Simulation summary

## hexagonal BaSn3 in P63/mmc, no. 194
r²SCAN results
Ba 5d partial density of states at the Fermi level per eV per Ba atom: 0.30
Sn 5s partial density of states at the Fermi level per eV per Sn atom: 0.052
Sn 5p partial density of states at the Fermi level per eV per Sn atom: 0.36

## monoclinic CuIr2Rh in C2/m, no. 12
r²SCAN results
Rh 4d partial density of states at the Fermi level per eV per Rh atom: 0.83
Ir 5d partial density of states at the Fermi level per eV per Ir atom: 0.77
Cu 3d partial density of states at the Fermi level per eV per Cu atom: 0.26

## orthorhombic CoO2 in Pnnm, no. 58
r2SCAN+U results
Co 3d partial density of states at the Fermi level per eV per Co atom: 0.023
O 2p partial density of states at the Fermi level per eV per O atom: 0.019

## tetragonal Ca4Pd3Rh in P4/mmm, no. 123
r²SCAN results
Ca 3d partial density of states at the Fermi level per eV per Ca atom: 0.26
Rh 4d partial density of states at the Fermi level per eV per Rh atom: 0.37
Pd 4d partial density of states at the Fermi level per eV per Pd atom: 0.16

## La2AuZn16 in R3m
r²SCAN results
La 5d partial density of states at the Fermi level per eV per La atom: 0.79
La 4f partial density of states at the Fermi level per eV per La atom: 0.094
Au 5d partial density of states at the Fermi level per eV per Au atom: 0.057
Zn 3d partial density of states at the Fermi level per eV per Zn atom: 0.006

## Co4Zn3 in I4/mmm
r²SCAN results
Co 3d partial density of states at the Fermi level per eV per Co atom: 0.63
Zn 3d partial density of states at the Fermi level per eV per Zn atom: 0.010

## tetragonal CaCu2Mg4 in P42/mnm, no. 136
r²SCAN results
Ca 3d partial density of states at the Fermi level per eV per Ca atom: 0.56
Cu 3d partial density of states at the Fermi level per eV per Cu atom: 0.047

## hexagonal GaRuSc in P-62m, no. 189
r²SCAN results
Sc 3d partial density of states at the Fermi level per eV per Sc atom: 0.56
Ru 4d partial density of states at the Fermi level per eV per Ru atom: 0.63
Ga 4s partial density of states at the Fermi level per eV per Ga atom: 0.050
Ga 4p partial density of states at the Fermi level per eV per Ga atom: 0.58

## tetragonal GaIn4Mg4 in I4/mmm, no. 139
r²SCAN results
In 5s partial density of states at the Fermi level per eV per In atom: 0.11
In 5p partial density of states at the Fermi level per eV per In atom: 0.30
Ga 4s partial density of states at the Fermi level per eV per Ga atom: 0.097
Ga 4p partial density of states at the Fermi level per eV per Ga atom: 0.31

## rhombohedral MoV4 in R-3m, no. 166
r²SCAN results
V 3d partial density of states at the Fermi level per eV per V atom: 1.23
Mo 4d partial density of states at the Fermi level per eV per Mo atom: 0.50

## Mg2Ir2Ge in C2/c
r²SCAN results
Ir 5d partial density of states at the Fermi level per eV per Ir atom: 0.20
Ge 4s partial density of states at the Fermi level per eV per Ge atom: 0.010
Ge 4p partial density of states at the Fermi level per eV per Ge atom: 0.13

## orthorhombic PdSe4Te2 in Cmmm, no. 65
r2SCAN+rVV10 results
Pd 4d partial density of states at the Fermi level per eV per Pd atom: 0.61
Te 5s partial density of states at the Fermi level per eV per Te atom: 0.033
Te 5p partial density of states at the Fermi level per eV per Te atom: 0.38
Se 4p partial density of states at the Fermi level per eV per Se atom: 0.44

## monoclinic Ag5Al4Zn2 in C2/m, no. 12
r²SCAN results
Ag 4d partial density of states at the Fermi level per eV per Ag atom: 0.050
Zn 3d partial density of states at the Fermi level per eV per Zn atom: 0.009
Al 3p partial density of states at the Fermi level per eV per Al atom: 0.37

## Ba3Au2Zn in P4/mmm
r²SCAN results
Ba 5d partial density of states at the Fermi level per eV per Ba atom: 1.10
Au 5d partial density of states at the Fermi level per eV per Au atom: 0.062
Zn 3d partial density of states at the Fermi level per eV per Zn atom: 0.007

## rhombohedral As4GeRh10 in R-3m, no. 166
r²SCAN results
Rh 4d partial density of states at the Fermi level per eV per Rh atom: 0.45
Ge 4s partial density of states at the Fermi level per eV per Ge atom: 0.080
Ge 4p partial density of states at the Fermi level per eV per Ge atom: 0.19
As 4s partial density of states at the Fermi level per eV per As atom: 0.037
As 4p partial density of states at the Fermi level per eV per As atom: 0.16

## Fe2SbTe3 in Pm
r²SCAN results
Fe 3d partial density of states at the Fermi level per eV per Fe atom: 0.18
Sb 5s partial density of states at the Fermi level per eV per Sb atom: 0.023
Sb 5p partial density of states at the Fermi level per eV per Sb atom: 0.060
Te 5s partial density of states at the Fermi level per eV per Te atom: 0.006
Te 5p partial density of states at the Fermi level per eV per Te atom: 0.045

## tetragonal Sn3Sr in P4mm, no. 99
r²SCAN results
Sr 4d partial density of states at the Fermi level per eV per Sr atom: 0.20
Sn 5s partial density of states at the Fermi level per eV per Sn atom: 0.020
Sn 5p partial density of states at the Fermi level per eV per Sn atom: 0.24

## cubic CoIrMgSn in F-43m, no. 216
r²SCAN results
Co 3d partial density of states at the Fermi level per eV per Co atom: 0.29
Ir 5d partial density of states at the Fermi level per eV per Ir atom: 0.28
Sn 5s partial density of states at the Fermi level per eV per Sn atom: 0.026
Sn 5p partial density of states at the Fermi level per eV per Sn atom: 0.21

## triclinic Au5Sn in P-1, no. 2
r²SCAN results
Au 5d partial density of states at the Fermi level per eV per Au atom: 0.094
Sn 5s partial density of states at the Fermi level per eV per Sn atom: 0.14
Sn 5p partial density of states at the Fermi level per eV per Sn atom: 0.47

## La6SbAs3Te2 in C2/m
r2SCAN+rVV10 results
Te 5s partial density of states at the Fermi level per eV per Te atom: 0.002
Te 5p partial density of states at the Fermi level per eV per Te atom: 0.065

## hcp Sc in P63/mmc
r²SCAN results
Sc 3d partial density of states at the Fermi level per eV per Sc atom: 0.75

## TiMnRh2 in Fm-3m
r²SCAN results
Ti 3d partial density of states at the Fermi level per eV per Ti atom: 0.50
Mn 3d partial density of states at the Fermi level per eV per Mn atom: 0.089
Rh 4d partial density of states at the Fermi level per eV per Rh atom: 0.18

## Ca2RhPdP2 in Pmc21
r²SCAN results
Ca 3d partial density of states at the Fermi level per eV per Ca atom: 0.20
Rh 4d partial density of states at the Fermi level per eV per Rh atom: 0.82
Pd 4d partial density of states at the Fermi level per eV per Pd atom: 0.20
P 3p partial density of states at the Fermi level per eV per P atom: 0.50

## Sn4P3 in R-3m
r²SCAN results
Sn 5s partial density of states at the Fermi level per eV per Sn atom: 0.098
Sn 5p partial density of states at the Fermi level per eV per Sn atom: 0.14
P 3p partial density of states at the Fermi level per eV per P atom: 0.21

## triclinic Ag4Cl7Hg in P-1, no. 2
r2SCAN+rVV10 results
Ag 4d partial density of states at the Fermi level per eV per Ag atom: 0.48
Hg 5d partial density of states at the Fermi level per eV per Hg atom: 0.010
Cl 3p partial density of states at the Fermi level per eV per Cl atom: 0.34

## monoclinic AgSb2Sr2 in C2/m, no. 12
r2SCAN+rVV10 results
Sr 4d partial density of states at the Fermi level per eV per Sr atom: 0.042
Ag 4d partial density of states at the Fermi level per eV per Ag atom: 0.005
Sb 5s partial density of states at the Fermi level per eV per Sb atom: 0.005
Sb 5p partial density of states at the Fermi level per eV per Sb atom: 0.041

## triclinic Cl8Pa2Tl in P-1, no. 2
r2SCAN+rVV10 results
Tl 6s partial density of states at the Fermi level per eV per Tl atom: 0.00
Tl 6p partial density of states at the Fermi level per eV per Tl atom: 0.019
Pa 6d partial density of states at the Fermi level per eV per Pa atom: 0.043
Pa 5f partial density of states at the Fermi level per eV per Pa atom: 1.81
Cl 3p partial density of states at the Fermi level per eV per Cl atom: 0.016

## Sc8Ga2Al in Immm
r²SCAN results
Sc 3d partial density of states at the Fermi level per eV per Sc atom: 0.67
Ga 4s partial density of states at the Fermi level per eV per Ga atom: 0.012
Ga 4p partial density of states at the Fermi level per eV per Ga atom: 0.15
Al 3p partial density of states at the Fermi level per eV per Al atom: 0.17

## ScMgZrIr in F-43m
r²SCAN results
Sc 3d partial density of states at the Fermi level per eV per Sc atom: 0.13
Zr 4d partial density of states at the Fermi level per eV per Zr atom: 0.26
Ir 5d partial density of states at the Fermi level per eV per Ir atom: 0.047

## monoclinic Au3Ba2In2 in C2/m, no. 12
r²SCAN results
Ba 5d partial density of states at the Fermi level per eV per Ba atom: 0.50
Au 5d partial density of states at the Fermi level per eV per Au atom: 0.049
In 5s partial density of states at the Fermi level per eV per In atom: 0.046
In 5p partial density of states at the Fermi level per eV per In atom: 0.60

## HfAu2Zn in Fm-3m
r²SCAN results
Hf 5d partial density of states at the Fermi level per eV per Hf atom: 0.89
Au 5d partial density of states at the Fermi level per eV per Au atom: 0.097
Zn 3d partial density of states at the Fermi level per eV per Zn atom: 0.007

## tetragonal CuNi9Zr2 in P4/mmm, no. 123
r²SCAN results
Zr 4d partial density of states at the Fermi level per eV per Zr atom: 0.26
Ni 3d partial density of states at the Fermi level per eV per Ni atom: 0.50
Cu 3d partial density of states at the Fermi level per eV per Cu atom: 0.31